DFT results

Formula, Symmetry, Case, Functional, Remark, Result, experiment
BaBi2O6, "Fddd, orthorhombic", "(111) facet, top layer O, then O, Ba and O", r2SCAN meta-GGA, -, outer atoms move out from slab middle (O) -0.78 Å, -
NbV2Ru3, "Pmma, orthorhombic", -, r2SCAN meta-GGA, -, formation energy -0.27 eV per atom, -
KTl2MnBr6, "P-1, triclinic", -, r²SCAN+U+rVV10, -, hole mass (at 16° from the normal to the bc plane) 1.5 m_e; hole mass (at 16° from [10−1]) 2.8 m_e; hole mass (at 14° from [1−11]) 5.7 m_e, -
KBe2B3O7, C2/c, -, r2SCAN meta-GGA, -, shear modulus 40.9 GPa; Young's modulus 99.8 GPa; Poisson ratio 0.22; density 2.42 g/cm³; hydrostatic bulk modulus 46.6 GPa; universal anisotropy index 2.8, -
PKU-5 (Al4B6O15), -, -, r2SCAN meta-GGA, -, "electrons per atom (filled shells, Al 3p) 0.7; band centre from the valence band top (filled shells, Al 3p) -4.50 eV; electrons per atom (filled shells, B 2p) 1.1; band centre from the valence band top (filled shells, B 2p) -4.83 eV; electrons per atom (filled shells, O 2p) 5.0; band centre from the valence band top (filled shells, O 2p) -3.12 eV", -
pseudobrookite MgTi2O5, -, "N replacing O (NO), site (0, 0.31, 0.06), multiplicity 8, Wyckoff letter f", HSE06 hybrid DFT, -, transition level above valence band (+3/+2) 1.83 eV; transition level below conduction band (+3/+2) 2.65 eV, -
cuspidine (Ca4Si2O7F2), -, "interstitial H atom (H_i), at the chemical potential limit most favorable to the defect", r²SCAN with HSE06 band edges, -, formation energy with Fermi level in mid gap 1.19 eV, -
BaCaSn4, F-43m, -, r2SCAN meta-GGA, -, states at the Fermi level 0.17 per eV per atom, -
Ta3VB4, "Cm, monoclinic", -, r2SCAN meta-GGA, -, volume 10.8 Å³ per atom, -
Pb2HgSn2S5, "R-3m, rhombohedral", -, HSE06 hybrid DFT, -, calculated smallest direct gap 0.709 eV, -
NiSc6Se5, "C2/m, monoclinic", -, r2SCAN meta-GGA, -, sunlight absorbed by an opaque piece 63 %; daylight through a 10 nm film 54 %; width of hyperbolic range 0.00 eV; mean interband ε2 from 800 to 2500 nm 17, -
KNa4Cl5, "R-3m, rhombohedral", -, HSE06 hybrid DFT, -, calculated least direct gap 6.57 eV, -
SnGeSe3, "C2/m, monoclinic", (001) facet, r²SCAN+rVV10, -, surface energy 0.14 J/m², -
Y2Pt2Bi, "P4/mbm, tetragonal", -, r2SCAN meta-GGA, -, elastic constant (C11) 143 GPa; elastic constant (C12) 86.3 GPa; elastic constant (C13) 77.7 GPa; elastic constant (C33) 141 GPa; elastic constant (C44) 38.4 GPa; elastic constant (C66) 39.2 GPa, -
Re2Sb4O13, "P-1, triclinic", -, r²SCAN+rVV10, -, "electrons per atom (filled shells, Re 5d) 3.9; band centre from the valence band top (filled shells, Re 5d) -5.40 eV; electrons per atom (filled shells, Sb 5s) 1.6; band centre from the valence band top (filled shells, Sb 5s) -5.67 eV; electrons per atom (filled shells, Sb 5p) 1.4; band centre from the valence band top (filled shells, Sb 5p) -3.44 eV", -
Fe(SCN)2, "C2/m, monoclinic", -, r²SCAN+rVV10, -, formation energy 0.11 eV per atom, -
Mg8Cu5AuGe2, "C2/m, monoclinic", -, r2SCAN meta-GGA, -, formation energy -0.14 eV per atom, -
ZrRhSb, "F-43m, cubic", Se replacing Sb (SeSb), HSE06 hybrid DFT, further charges may be stable, transition level above valence band (+1/0) 1.49 eV; transition level below conduction band (+1/0) 0.05 eV, -
Heusler Ni2MnSb, -, -, r2SCAN meta-GGA, -, unscreened plasma energy of free electrons 5.25 eV; lowest plasmon 19.08 eV; sunlight absorbed by an opaque piece 48 %; daylight through a 10 nm film 30 %; mean interband ε2 from 800 to 2500 nm 13, -
FeSi2, "Fm-3m, cubic", "+3.6% (001) biaxial strain, out-of-plane dimension fixed", DFT-LDA, -, "density of states within about 0.2 eV of the Fermi level 0.898 states/eV per atom; mean Fermi velocity 3.946 10⁵ m/s; energy relative to the unstrained cell 38.12 meV/atom; mean in-plane stress, positive in tension 12.34 GPa", -
Sr2AgHgBi2, "P3m1, trigonal", superlattice with a 1 + 1 repeat, PET-MAD-S 1.6 (machine-learned potential), -, bulk modulus 35 GPa, -
CaMn2P2, "P-3m1, trigonal", "+1.5% strain along the [0001] axis, no transverse cell relaxation", GGA-PBEsol, -, net magnetic moment 0.68 μB per atom, -
rock-salt LaSe, "Fm-3m, cubic", -, HSEsol, -, formation energy -2.25 eV per atom, "formation enthalpy -398.5 kJ/mol, or -2.0651 eV/atom (298 K)"
LaCu5, "F-43m, cubic", -, GGA-PBEsol, -, resistivity at 300 K 24.7 μΩ cm, -